Simulation summary

Task: estimate the r²SCAN+rVV10 with HSE06 band edges result for the WSSe/PtSe₂ vdW heterojunction (remark: this method failed a lab check: barrier for holes).
Answer: band offset VBM(bottom layer) − VBM(top layer) -0.563 eV

Q: What does r²SCAN+rVV10 with HSE06 band edges give for the SnSe/SnSe₂ vdW heterojunction (remark: unreliable, as it has next to no gap; this method failed a lab check: barrier for holes)?
A: The band offset VBM(bottom layer) − VBM(top layer) is -1.27 eV.

Task: estimate the r²SCAN+rVV10 with HSE06 band edges result for the ZrSeS/HfSe₂ vdW heterojunction (remark: this method failed a lab check: barrier for holes).
Answer: band offset VBM(bottom layer) − VBM(top layer) 0.357 eV

Q: What does r²SCAN+rVV10 with HSE06 band edges give for PtTeS on MoTe2 (remark: unreliable, as it has next to no gap; this method failed a lab check: barrier for holes)?
A: The band offset VBM(bottom layer) − VBM(top layer) is 1.02 eV.